Crystal	Space group	System	Functional	Result
ordered CdTe0.75Se0.25	P-43m, no. 215	+3% equibiaxial strain in (111)	r2SCAN meta-GGA	lowest zone-center optical phonon frequency (negative if imaginary) 39.30 cm-1
NaCl-type SY	-	+2% uniaxial deformation along [110]	r2SCAN meta-GGA	lowest zone-center optical phonon frequency (negative if imaginary) 283.9 cm-1; total EPC strength λ 0.760; electronic MFP λe (T = 300 K) 3.929 nm
HfNbB2	R-3m	-	SevenNet-0 (machine-learned potential)	lowest zone-center optical phonon frequency (negative if imaginary) 151.1 cm-1
alpha-Sn	Fd-3m	+3% biaxial strain in the (001) plane	DFT (PBEsol)	lowest zone-center optical phonon frequency (negative if imaginary) 174.4 cm-1